Computed values

r²SCAN predicts that LaAl$_4$ (I4/mmm, tetragonal) has a cell volume V (Z = 2) of 212.2 Å³ and a volume per atom of 21.22 Å³.